DFT results

| compound | symmetry | system | functional | remark | S at carrier concentration 1e+18 cm⁻³ and T = 900 K [μV/K] | S at carrier concentration 1e+19 cm⁻³ and T = 900 K [μV/K] | S at carrier concentration 1e+20 cm⁻³ and T = 900 K [μV/K] | S at carrier concentration 1e+21 cm⁻³ and T = 900 K [μV/K] |
|---|---|---|---|---|---|---|---|---|
| chalcopyrite GeSb₂Zn | - | electrons as charge carriers | HSE06 + SOC | - | -228 | -381 | -227 | -92 |
| Au₂P₂Se₆Tl₂ | C2/m, no. 12 | electrons as charge carriers | r²SCAN + SOC | The undoped crystal's own electrons and holes change the coefficient by 10 μV/K or more up to 10¹⁸ per cm³ at 900 K, and the second set's often at heavier doping and lower temperature too. Those values hang on the gap, and on giving electrons and holes the same relaxation time. r2SCAN usually makes a gap too narrow. HSE06 gives these bands a gap of 1.55 eV | -601 | -416 | -231 | -86 |